PET-OMat, harmonic, at constant volume, on a structure that the potential relaxed and DFT didn't predicts that MgMnScO$_4$ (space group P2/m) has a constant-volume heat capacity C$_V$ at 298 K (MLIP, harmonic approximation) of 134.4 J/(mol K). PBEsol+DMFT predicts that the (11$\bar{2}$0) face of MoGeO$_2$ (space group R$\bar{3}$m) (4.2 Å thick film) has an electronic specific heat coefficient C$_{el}$/T of 20.932 mJ/(mol K²). PBEsol+DMFT predicts that HfVSeTe$_3$ (space group Pm) has an electronic specific heat coefficient C$_{el}$/T of 39.492 mJ/(mol K²). DFT (r2SCAN) predicts that Ag2InBSe4 (space group I-4) has a heat capacity at 50 K and constant volume of 79.2 J/(mol K), a heat capacity at 100 K and constant volume of 131.2 J/(mol K), a heat capacity at 200 K and constant volume of 168.8 J/(mol K), a heat capacity at 298 K and constant volume of 182.4 J/(mol K), a heat capacity at 600 K and constant volume of 194.4 J/(mol K) and a heat capacity at 1000 K and constant volume of 197.6 J/(mol K).